## intermetallic NiIr (space group #62)
DFT-r2SCAN results
DOS at E<sub>F</sub> with SOC: 1.19 per eV per atom
cohesive energy with SOC: 5.45 eV/atom